Compound, Symmetry, Theory, Remark, Result
tetragonal LiCuO, No. 139, r²SCAN + spin-orbit coupling, "The undoped crystal's own electrons and holes change the coefficient by 10 μV/K or more up to 10¹⁸ per cm³ at 900 K, and the second set's often at heavier doping and lower temperature too. Those values hang on the gap, and on giving electrons and holes the same relaxation time. r2SCAN usually makes a gap too narrow. HSE06 gives these bands a gap of 2.29 eV", thermopower of the undoped material at 900 K assuming DOS-proportional scattering -849 μV K⁻¹
3R-MoSe2, -, r²SCAN + spin-orbit coupling, "The undoped crystal's own electrons and holes change the coefficient by 10 μV/K or more up to 10¹⁸ per cm³ at 900 K, and the second set's often at heavier doping and lower temperature too. Those values hang on the gap, and on giving electrons and holes the same relaxation time. r2SCAN usually makes a gap too narrow. HSE06 gives these bands a gap of 1.37 eV", thermopower of the undoped material at 600 K assuming DOS-proportional scattering 508 μV K⁻¹; thermopower of the undoped material at 900 K assuming DOS-proportional scattering 406 μV K⁻¹
WZ InP, -, r²SCAN + spin-orbit coupling, -, thermopower of the undoped material at 600 K assuming DOS-proportional scattering -945 μV K⁻¹; thermopower of the undoped material at 900 K assuming DOS-proportional scattering -622 μV K⁻¹
MoNiP2, P63/mmc, HSE06 + spin-orbit coupling, -, thermopower of the undoped material at 600 K assuming DOS-proportional scattering 13 μV K⁻¹; thermopower of the undoped material at 900 K assuming DOS-proportional scattering 17 μV K⁻¹
CsCl-type ZrZn, -, HSE06 + spin-orbit coupling, -, thermopower of the undoped material at 300 K assuming DOS-proportional scattering -4 μV K⁻¹; thermopower of the undoped material at 600 K assuming DOS-proportional scattering -3 μV K⁻¹; thermopower of the undoped material at 900 K assuming DOS-proportional scattering -2 μV K⁻¹
tetragonal Bi2O2Te, No. 139, r²SCAN + spin-orbit coupling, "The undoped crystal's own electrons and holes change the coefficient by 10 μV/K or more up to 10²⁰ per cm³ at 300 K, up to 10²⁰ at 600 K and up to 10²⁰ at 900 K, and the second set's often at heavier doping and lower temperature too. Those values, of which some even have their sign reversed, hang on the overlap, and on giving electrons and holes the same relaxation time. r2SCAN can close a real gap. HSE06 gives these bands a gap of 0.05 eV", thermopower of the undoped material at 300 K assuming DOS-proportional scattering -71 μV K⁻¹; thermopower of the undoped material at 600 K assuming DOS-proportional scattering -59 μV K⁻¹; thermopower of the undoped material at 900 K assuming DOS-proportional scattering -54 μV K⁻¹
Cs2SnI6, Fm-3m, HSE06 + spin-orbit coupling, -, thermopower of the undoped material at 600 K assuming DOS-proportional scattering -550 μV K⁻¹; thermopower of the undoped material at 900 K assuming DOS-proportional scattering -373 μV K⁻¹
tetragonal Li5Pt2H9, No. 140, HSE06 + spin-orbit coupling, -, thermopower of the undoped material at 600 K assuming DOS-proportional scattering -651 μV K⁻¹; thermopower of the undoped material at 900 K assuming DOS-proportional scattering -458 μV K⁻¹
tetragonal HgZnSe2, No. 115, HSE06 + spin-orbit coupling, -, thermopower of the undoped material at 600 K assuming DOS-proportional scattering -672 μV K⁻¹
tetragonal LaYCu2O2Te2, No. 99, r²SCAN + spin-orbit coupling, -, thermopower of the undoped material at 900 K assuming DOS-proportional scattering 309 μV K⁻¹
trigonal TlPt2Se3, No. 164, r²SCAN + spin-orbit coupling, "The undoped crystal's own electrons and holes change the coefficient by 10 μV/K or more up to 10¹⁸ per cm³ at 600 K and up to 10¹⁹ at 900 K, and the second set's often at heavier doping and lower temperature too. Those values hang on the gap, and on giving electrons and holes the same relaxation time. r2SCAN usually makes a gap too narrow. HSE06 gives these bands a gap of 0.92 eV", thermopower of the undoped material at 600 K assuming DOS-proportional scattering 264 μV K⁻¹; thermopower of the undoped material at 900 K assuming DOS-proportional scattering 150 μV K⁻¹
hexagonal Ba3Rh(CN)3, No. 176, HSE06 + spin-orbit coupling, -, thermopower of the undoped material at 600 K assuming DOS-proportional scattering -783 μV K⁻¹; thermopower of the undoped material at 900 K assuming DOS-proportional scattering -522 μV K⁻¹